DFT results

Li2Ga2TiGeO8 (P212121, No. 19) by r²SCAN => hole polaron level above the VBM 2.09 eV, self-trapping energy of the hole polaron 0.92 eV